First-principles data

Within r²SCAN, tetragonal SnZn3Ni4 [I4/mmm, no. 139] is found to have an absorptive part of the interband relative permittivity at 3 eV of 7.2 and an absorptive part of the interband relative permittivity at 5 eV of 7.7. Within r2SCAN+rVV10, a Fe2O3(0001)/InP(111)A stack, lattice match 2 is found to have an interface separation energy of 1.41 J/m², a shortest interatomic distance across the interface of 2.28 angstrom and a dipole-induced potential shift at the interface of -1.50 eV. Within r²SCAN, hexagonal ZnAuMn [P-62m, no. 189] is found to have a N_3d(EF) of Mn in states/(eV·Mn atom) of 0.46, a N_5d(EF) of Au in states/(eV·Au atom) of 0.053 and a N_3d(EF) of Zn in states/(eV·Zn atom) of 0.007. Within r2SCAN+U, MnSe2O5 [C2/c] is found to have a K/G of 1.86, a longitudinal sound velocity of 4.21 km s⁻¹, a sound velocity vT (shear mode) of 2.36 km s⁻¹, a mean acoustic wave velocity of 2.62 km s⁻¹, a Debye temperature of 322 K and a κ_min of 0.84 W/(m K). Cl on F's site in Ge3F8 [P21/c] (site 4e at 0.02 0.56 0.36) was studied in r2SCAN+rVV10 with HSE06 band edges, where its transition level ε(0/+2) measured from the VBM equals 1.62 eV, its transition level ε(0/+2) measured down from the CBM equals 4.26 eV, its transition level ε(-2/0) measured from the VBM equals 3.51 eV and its transition level ε(-2/0) measured down from the CBM equals 2.36 eV. Gd2Rh3Al [R-3m] was studied in PBEsol+DMFT, where its long-time d-shell moment in the paramagnet (maximum over sites) equals 0.032 Bohr magnetons, its max. instantaneous d moment equals 1.185 Bohr magnetons and its ratio of the quasiparticle effective mass to the band mass equals 1.052. Within PET-OMat-S (machine-learned potential), trigonal BaLi2Se2 [P-3m1, no. 164] is found to have a Hill shear modulus of 21.23 GPa, a polycrystalline Young's modulus (Hill) of 52.50 GPa, a second-order elastic constant C11 of 55.30 GPa, a second-order elastic constant C12 of 17.61 GPa, a second-order elastic constant C13 of 21.20 GPa and a second-order elastic constant C33 of 70.85 GPa. monoclinic HgZn2S2Te [Cm, no. 8] was studied in PBEsol, where its formation energy from the elements equals -0.47 eV/atom. Within PBEsol, tetragonal Cu3Ti [P4/mmm, no. 123] is found to have a volume of 12.8 A^3/atom. NaRuS2 [P-3m1] was studied in HSE06 (remark: doubtful: a missing or small moment may come from starting with too little spin, or none), where its density of states within about 0.2 eV of the Fermi energy equals 0.672 states/eV per atom and its Fermi velocity averaged over the Fermi surface equals 2.468 10⁵ m/s. Y5Rh4Cu [P4/mmm] was studied in r²SCAN, where its bulk modulus equals 105 GPa. Within BLYP, the point defect v(Sn)^{×} in monoclinic PtSnO4 [P2/m, no. 10] (simulation box of 24 atoms) is found to have a maximum local spin moment of 0.313 Bohr magnetons. Within r2SCAN+rVV10 and r2SCAN, hexagonal K2Pb3C3O9F2 [P6_3/mmc, no. 194] is found to have an αe of 4.02, an Eb (electron polaron) of 156 meV, an electron polaron effective mass of 1.7 m_e, an αh of 8.08 and an effective longitudinal optical phonon frequency of 37 meV. Within r2SCAN+rVV10, hafnium titanium oxide glass (Ti/(Hf+Ti) = 0.39) (remark: a learned potential made the glass) is found to have a mass density ρm of 7.49 g/cc. trigonal ErPbCsBr6 [P312, no. 149] was studied in r2SCAN+rVV10, where its density of states effective mass for electrons equals 2.1 m_e, its electron effective density of states (Nc) at room temperature equals 7.8e+19 cm⁻³, its energy difference between the first and second conduction bands equals 0.13 eV, its hole effective mass equals 6.0 m_e, its hole DOS mass mdh equals 6.0 m_e and its effective density of states for holes at room temperature equals 3.7e+20 cm⁻³. The point defect Sr(Y) in Gd2S3-type Y2O3 [Pnma, no. 62] was studied in r2SCAN, against HSE06's band edges, where its donor transition level below the conduction band minimum equals 3.53 eV, its acceptor ionisation energy (EA − EV) equals 0.75 eV and its ionisation energy of the defect's deepest level with respect to the closer band edge equals 0.75 eV.